Q: What does Boltzmann equation in the hybrid HSE06, with Li's mass set to 108 give for Li2CdGeTe4 [I-42m, No. 121] (temperature: 300, mass of: Li, mass: 108.0)?
A: The ⟨κ_l⟩ (300 K, BTE, HSE06, one element assigned a different mass) is 2.04 W/m·K, the maximum directional κ_lat at T = 300 K from the phonon BTE with HSE06 force constants and an artificial mass for one element is 2.37 W/m·K, the lattice thermal conductivity along the least conductive direction at 300 K (BTE, HSE06, atomic mass of one element changed) is 1.36 W/m·K, the ratio of maximum to minimum directional lattice thermal conductivity at 300 K from the Boltzmann transport equation with HSE06 and a modified atomic mass for one element is 1.74, the isotopically pure κ_lat at 300 K (orientational average, phonon BTE, HSE06, mass substitution on one element) is 2.08 W/m·K and the average phonon linewidth-to-frequency ratio at 300 K from the HSE06 Boltzmann transport equation with the mass of one element altered is 1.96 %.